Simulation summary

1. C13H11ClF3NO2 in P-1: r²SCAN+rVV10 formation enthalpy -0.40 eV/atom
2. SrCaMgIn in F-43m: DFT-r2SCAN formation enthalpy -0.34 eV/atom